monoclinic Li9SrCd3 (C2/m, monoclinic) | r2SCAN meta-GGA | field gradient Vzz (Sr) 2.45 ×10²¹ V/m² | quadrupole coupling size (Sr) 18.1 MHz | highest NQR line (Sr) 3.00 MHz
Y2Co2Al (Immm) | r2SCAN meta-GGA | field gradient Vzz (Y) 8.06 ×10²¹ V/m² | field gradient's asymmetry (Y) 0.88 | field gradient Vzz (Co) -3.72 ×10²¹ V/m² | field gradient's asymmetry (Co) 0.42 | quadrupole coupling size (Co) 37.8 MHz | highest NQR line (Co) 7.94 MHz
trigonal NaAgRuBr6 (P-31c, trigonal) | r²SCAN+rVV10 | field gradient Vzz (Na) 0.23 ×10²¹ V/m² | field gradient's asymmetry (Na) 0.27 | quadrupole coupling size (Na) 0.576 MHz | highest NQR line (Na) 0.292 MHz | field gradient Vzz (Ag) -1.49 ×10²¹ V/m² | field gradient's asymmetry (Ag) 0.46
tetragonal Mn5NiRh4 (P4/mmm, tetragonal) | r2SCAN meta-GGA | field gradient Vzz (Ni) -4.16 ×10²¹ V/m² | field gradient's asymmetry (Ni) 0.00 | quadrupole coupling size (Ni) 16.3 MHz | highest NQR line (Ni) 8.14 MHz
orthorhombic Mn5SiC (Cmcm, orthorhombic) | r2SCAN meta-GGA | field gradient Vzz (Si) 2.97 ×10²¹ V/m² | field gradient's asymmetry (Si) 0.87 | field gradient Vzz (C) -0.65 ×10²¹ V/m² | field gradient's asymmetry (C) 0.95
monoclinic Y2Co2Ru (C2/c, monoclinic) | r2SCAN meta-GGA | field gradient Vzz (Ru) -3.31 ×10²¹ V/m² | field gradient's asymmetry (Ru) 0.57 | quadrupole coupling size (Ru) 36.8 MHz | highest NQR line (Ru) 10.5 MHz
MgMnF4 (Cm) | r²SCAN+U | field gradient Vzz (Mn) -4.75 ×10²¹ V/m² | field gradient's asymmetry (Mn) 0.11 | quadrupole coupling size (Mn) 37.9 MHz | highest NQR line (Mn) 11.3 MHz
CuAl2-type iron digermanide | r2SCAN meta-GGA | field gradient Vzz (Fe) -0.81 ×10²¹ V/m² | field gradient's asymmetry (Fe) 0.00 | field gradient Vzz (Ge) -7.81 ×10²¹ V/m² | field gradient's asymmetry (Ge) 0.84 | quadrupole coupling size (Ge) 37.0 MHz | highest NQR line (Ge) 5.80 MHz